Calculated properties

When KCd₄P₃ (space group R3̄m) is calculated with r²SCAN, the hole effective mass in the ab plane is 0.35 m_0 and the hole effective mass along c is 1.9 m_0.
When Rb₂NpF₆ (space group Cmcm) is calculated with r²SCAN, the hole effective mass along c is 30 m_0.
We ran r2SCAN+U+rVV10 on HgMoCl5 (space group P-1) and found that its b-axis hole effective mass is 0.84 m_0, its hole effective mass at 18° from the c axis is 6.0 m_0 and its effective mass of holes at 17° to the bc-plane normal is 17 m_0.
When C₈H₂₀AlN₃ (space group P1̄) is calculated with r2SCAN+rVV10, the m* of holes at 9° from the a-axis is 4.6 m_0, the hole mass along an axis tilted 20° from [101̄] is 10 m_0 and the hole effective mass at 16° from the normal to the ac plane is 24 m_0.
We ran r2SCAN+rVV10 on ordered CsI₀.₆Br₀.₄ (space group C2/m) and found that its b-axis hole effective mass is 2.8 m_0, its m* of holes at 7° from the a-axis is 3.4 m_0 and its hole eff. mass (7° from ab-plane normal) is 17 m_0.
We ran r2SCAN+rVV10 on C₁₄H₁₇N₃ (space group P1̄) and found that its hole mass along an axis tilted 19° from [101̄] is 9.5 m_0, its hole mass along an axis tilted 3° from [101] is 12 m_0 and its hole effective mass at 13° from the normal to the ac plane is 28 m_0.
We ran r2SCAN+rVV10 on K₄ZnP₂ (space group R3̄m) and found that its hole effective mass in the ab plane is 3.0 m_0 and its hole effective mass along c is 25 m_0.
When Cu₆As₄S₉ (space group P1) is calculated with r²SCAN, the mh* (10° from b) is 0.38 m_0, the effective mass of holes at 15° to the bc-plane normal is 1.0 m_0 and the hole eff. mass (7° from ab-plane normal) is 2.2 m_0.
When CuGaTeSe (space group I2₁2₁2₁) is calculated with r2SCAN+rVV10, the hole effective mass along c is 0.55 m_0, the hole effective mass along a is 0.56 m_0 and the b-axis hole effective mass is 0.57 m_0.
When CsK₂Ga₉ (space group I4̄m2) is calculated with r²SCAN, the hole effective mass in the ab plane is 0.18 m_0 and the hole effective mass along c is 1.1 m_0.
We ran r²SCAN on Rb₂TiO₃ (space group Cmce) and found that its b-axis hole effective mass is 24 m_0 and its hole effective mass along c is 42 m_0.
We ran r2SCAN+rVV10 on C₃H₁₀BaNO₉P₃ (space group P1̄) and found that its hole effective mass at 7° from the c axis is 11 m_0 and its hole mass along an axis tilted 2° from [11̄0] is 32 m_0.
When Cs3Cr2I9 (space group P63/mmc) is calculated with r2SCAN+U+rVV10, the hole effective mass in the ab plane is 1.5 m_0 and the hole effective mass along c is 2.7 m_0.
When Ba3ZrNb4O15 (space group P4bm) is calculated with r²SCAN, the hole effective mass along c is 0.23 m_0.
We ran r2SCAN+rVV10 on C₁₂H₁₄CuN₄O₄ (space group P2₁) and found that its b-axis hole effective mass is 37 m_0 and its hole effective mass at 5° from the c axis is 39 m_0.
When K₆Mg₂O₅ (space group C2/m) is calculated with r²SCAN, the hole mass along an axis tilted 11° from [101] is 9.0 m_0 and the hole mass along an axis tilted 11° from [101̄] is 17 m_0.